First-principles data

ZrMnP (Pnma)
functional: r²SCAN
C11: 298 GPa
C12: 123 GPa
C13: 72.2 GPa
C22: 283 GPa
C23: 94.6 GPa
C33: 277 GPa

tetragonal La2Pd3AgP4 (P-4m2, tetragonal)
functional: r²SCAN
C11: 176 GPa
C12: 90.1 GPa
C13: 91.7 GPa
C33: 181 GPa
C44: 54.7 GPa
C66: 35.1 GPa

Sr4BiNTe (I4mm)
functional: r2SCAN+rVV10
C11: 82.8 GPa
C12: 14.4 GPa
C13: 28.1 GPa
C33: 69.5 GPa
C44: 20.3 GPa
C66: 31.5 GPa

monoclinic Rh4Ir5Pt (C2/m, monoclinic)
functional: r²SCAN
C44: 212 GPa
C55: 206 GPa
C66: 155 GPa
C15: -13.6 GPa
C25: -21.1 GPa
C35: 34.8 GPa

Ho3GaS6 (Cmc21)
functional: r²SCAN
C11: 148 GPa
C12: 38.7 GPa
C13: 45.1 GPa
C22: 121 GPa
C23: 36.2 GPa
C33: 147 GPa

Ag2ZrTe3 (C2/m)
functional: r2SCAN+rVV10
C46: 0.7 GPa

diopside-type CaMgGe2O6
functional: r²SCAN
C46: 8.3 GPa

hexagonal LaCu6Ga4 (P-6m2, hexagonal)
functional: r²SCAN
C11: 166 GPa
C12: 103 GPa
C13: 66.1 GPa
C33: 190 GPa
C44: 50.2 GPa